MnCo3Li2O8 in #12 by r2SCAN+U -> E_above_hull 7 meV atom⁻¹, density 4.84 g/cm3
Sc4BiSbS2 in C2/c by r2SCAN -> density 5.362 g/cm3, mean nearest-neighbour distance 2.722 Å, a-axis length 7.842 Å, cell length b 13.86 Å, lattice parameter c 7.634 Å, lattice parameter β (conventional cell) 120.9 deg
CoNaKBr4 in #11 by r2SCAN+U+rVV10 -> mean local plus induced spin moment per Co atom 3 Bohr magnetons
Co3YO6 in #12, 600 K by r2SCAN+U -> cutoff frequency for 50% of the phonon heat transport in 100 nm grains 195 cm^-1, cutoff frequency for 90% of the phonon heat transport in 100 nm grains 358 cm^-1